| Formula | Method | Remark | Result |
|---|---|---|---|
| KBiS₂(112̄0) deposited on rhombohedral GeTe(112̄0) | r2SCAN+rVV10 | - | work of separation W_sep 0.835 J/m2; shortest nearest-neighbor distance across the interface 2.48 Å; interface dipole Δ -1.37 eV |
| Cu₃Au(111) coating on ZrC(001) | r2SCAN+rVV10 | - | work of separation W_sep 2.17 J/m2; work of adhesion W_ad (at most 2γ_metal) 2.17 J/m2; θ_c 70.4 degrees; interfacial distance 2.34 Å |
| NaBiO₃(0001) deposited on hexagonal MoTe₂(0001) | r2SCAN+rVV10 | - | work of separation W_sep 0.255 J/m2; shortest nearest-neighbor distance across the interface 2.99 Å; interface dipole Δ -0.832 eV |
| R-3c Ga2O3(01-12) on R-3c TeO3(01-12), fit 2 | r2SCAN+rVV10 | - | work of separation W_sep 2.36 J/m2; shortest nearest-neighbor distance across the interface 1.88 Å; interface dipole Δ -2.19 eV |
| Bi(0001) deposited on SnTe(111) | r2SCAN+rVV10 | this method failed a lab check: work of separation | work of separation W_sep 0.51 J/m2 |
| NaCl(100) deposited on AgAlSe₂(101) | r2SCAN+rVV10 | - | work of separation W_sep 0.272 J/m2; shortest nearest-neighbor distance across the interface 2.29 Å; interface dipole Δ -0.973 eV |
| t-HfO₂(100) deposited on SnTe(110) | r2SCAN+rVV10 | - | work of separation W_sep 0.842 J/m2; shortest nearest-neighbor distance across the interface 2.09 Å; interface dipole Δ -1.35 eV |
| Zr₅Te₄(110) deposited on CaO(100) | r2SCAN+rVV10 | this method failed a lab check: work of separation | work of separation W_sep 0.641 J/m2 |